First-principles data

formula; symmetry; theory; C44 [GPa]; C55 [GPa]; C66 [GPa]
LaPdGa3; #63; r2SCAN meta-GGA; 38.6; 65.5; 45.3